At the DFT-r2SCAN level, Ti_Al in non-crystalline AlO (atomic ratio Al:O = 40:60) (configurational average over sites, E_F − E_VBM = 0 eV, elemental reservoirs ω-Ti (P6/mmm) and fcc Al (Fm-3m)) (remark: the same calculation in HSE06 failed its lab check; a learned potential made the glass) shows a formation energy (charge +1) of -1.69 eV, a formation energy (charge 0) of 1.06 eV and a formation energy (charge -1) of 5.36 eV.